We ran r2SCAN+rVV10 on trigonal HfTi2SSe5 (P3m1, No. 156) and found that its E_f is -1.42 eV atom⁻¹.